orthorhombic SrNpO<sub>3</sub> in Imma was studied in r2SCAN shifted to the HSE06 gap, where its onset of direct absorption at 1 per μm equals 3.59 eV, its calculated onset above band gap equals 0.14 eV, its onset of direct absorption at 10 per μm equals 3.92 eV, its direct absorption at 589 nm equals 0.00 per μm and its efficiency of an ideal solar cell 0.5 μm thick by direct absorption equals 0.9 %. monoclinic Ca<sub>2</sub>LaUO<sub>6</sub> in Pc was studied in r2SCAN+U shifted to the HSE06 gap, where its onset of direct absorption at 1 per μm equals 4.22 eV, its calculated onset above band gap equals 0.23 eV, its onset of direct absorption at 10 per μm equals 5.87 eV, its direct absorption at 589 nm equals 0.00 per μm and its efficiency of an ideal solar cell 0.5 μm thick by direct absorption equals 0.0 %. Within r2SCAN shifted to the HSE06 gap, Li5AgS3 in C2/c is found to have an onset of direct absorption at 1 per μm of 3.46 eV, a calculated onset above band gap of 0.08 eV, an onset of direct absorption at 10 per μm of 4.03 eV, a direct absorption at 589 nm of 0.00 per μm and an efficiency of an ideal solar cell 0.5 μm thick by direct absorption of 1.5 %. Na3Al(PO4)2 in C2/m was studied in r2SCAN shifted to the HSE06 gap, where its onset of direct absorption at 1 per μm equals 7.92 eV, its calculated onset above band gap equals 1.18 eV, its onset of direct absorption at 10 per μm equals 8.83 eV, its direct absorption at 589 nm equals 0.00 per μm and its efficiency of an ideal solar cell 0.5 μm thick by direct absorption equals 0.0 %. Within r2SCAN shifted to the HSE06 gap, monoclinic Cs<sub>2</sub>Rb<sub>4</sub>Be<sub>2</sub>O<sub>5</sub> in C2/m is found to have an onset of direct absorption at 1 per μm of 4.32 eV, a calculated onset above band gap of 0.53 eV, an onset of direct absorption at 10 per μm of 5.17 eV, a direct absorption at 589 nm of 0.00 per μm and an efficiency of an ideal solar cell 0.5 μm thick by direct absorption of 0.0 %. Within r2SCAN+U shifted to the HSE06 gap, Mn3O4 in I41/amd is found to have an onset of direct absorption at 1 per μm of 2.80 eV, a calculated onset above band gap of 0.04 eV, an onset of direct absorption at 10 per μm of 3.39 eV, a direct absorption at 589 nm of 0.00 per μm and an efficiency of an ideal solar cell 0.5 μm thick by direct absorption of 6.8 %. Within r2SCAN+U shifted to the HSE06 gap, KCr(CO3)2 in R-3 is found to have an onset of direct absorption at 1 per μm of 4.82 eV, a calculated onset above band gap of 0.09 eV, an onset of direct absorption at 10 per μm of 4.89 eV, a direct absorption at 589 nm of 0.00 per μm and an efficiency of an ideal solar cell 0.5 μm thick by direct absorption of 0.0 %. Within r2SCAN+U shifted to the HSE06 gap, tavorite iron fluorosulfate in P-1 is found to have an onset of direct absorption at 1 per μm of 3.84 eV, a calculated onset above band gap of 0.05 eV, an onset of direct absorption at 10 per μm of 3.96 eV, a direct absorption at 589 nm of 0.00 per μm and an efficiency of an ideal solar cell 0.5 μm thick by direct absorption of 0.2 %. Within r2SCAN+rVV10 shifted to the HSE06 gap, monoclinic thulium nitrate (Tm(NO<sub>3</sub>)<sub>3</sub>) in P2<sub>1</sub>/c (remark: 4f levels left out) is found to have an onset of direct absorption at 1 per μm of 5.52 eV, a calculated onset above band gap of 0.16 eV, an onset of direct absorption at 10 per μm of 6.14 eV, a direct absorption at 589 nm of 0.00 per μm and an efficiency of an ideal solar cell 0.5 μm thick by direct absorption of 0.0 %. MgSn2Br6 in C2/m was studied in r2SCAN+rVV10 shifted to the HSE06 gap, where its onset of direct absorption at 1 per μm equals 3.40 eV, its calculated onset above band gap equals 0.13 eV, its onset of direct absorption at 10 per μm equals 4.01 eV, its direct absorption at 589 nm equals 0.00 per μm and its efficiency of an ideal solar cell 0.5 μm thick by direct absorption equals 1.6 %. monoclinic Ba<sub>2</sub>HgO<sub>2</sub>At<sub>2</sub> in C2/m was studied in r2SCAN shifted to the HSE06 gap with spin–orbit coupling, where its onset of direct absorption at 1 per μm equals 3.13 eV, its calculated onset above band gap equals 0.29 eV, its onset of direct absorption at 10 per μm equals 3.80 eV, its direct absorption at 589 nm equals 0.00 per μm and its efficiency of an ideal solar cell 0.5 μm thick by direct absorption equals 2.9 %. tetragonal Cs<sub>4</sub>NpO<sub>5</sub> in I4/m was studied in r2SCAN+rVV10 shifted to the HSE06 gap, where its onset of direct absorption at 1 per μm equals 4.68 eV, its calculated onset above band gap equals 1.21 eV, its onset of direct absorption at 10 per μm equals 5.05 eV, its direct absorption at 589 nm equals 0.00 per μm and its efficiency of an ideal solar cell 0.5 μm thick by direct absorption equals 0.0 %. Within r2SCAN shifted to the HSE06 gap, trigonal NaRaPO<sub>4</sub> in P3m1 is found to have an onset of direct absorption at 1 per μm of 7.25 eV, a calculated onset above band gap of 1.15 eV, an onset of direct absorption at 10 per μm of 8.08 eV, a direct absorption at 589 nm of 0.00 per μm and an efficiency of an ideal solar cell 0.5 μm thick by direct absorption of 0.0 %. Within r2SCAN shifted to the HSE06 gap, α-Ca<sub>3</sub>Al<sub>2</sub>N<sub>4</sub> is found to have an onset of direct absorption at 1 per μm of 3.72 eV, a calculated onset above band gap of 0.30 eV, an onset of direct absorption at 10 per μm of 4.04 eV, a direct absorption at 589 nm of 0.00 per μm and an efficiency of an ideal solar cell 0.5 μm thick by direct absorption of 0.7 %. triclinic CsKFeBr<sub>4</sub> in P-1 was studied in r2SCAN+U+rVV10 shifted to the HSE06 gap, where its onset of direct absorption at 1 per μm equals 3.78 eV, its calculated onset above band gap equals 0.22 eV, its onset of direct absorption at 10 per μm equals 5.06 eV, its direct absorption at 589 nm equals 0.00 per μm and its efficiency of an ideal solar cell 0.5 μm thick by direct absorption equals 0.4 %. Within r2SCAN shifted to the HSE06 gap, baghdadite (Ca<sub>3</sub>ZrSi<sub>2</sub>O<sub>9</sub>) is found to have an onset of direct absorption at 1 per μm of 6.55 eV, a calculated onset above band gap of 0.22 eV, an onset of direct absorption at 10 per μm of 6.89 eV, a direct absorption at 589 nm of 0.00 per μm and an efficiency of an ideal solar cell 0.5 μm thick by direct absorption of 0.0 %.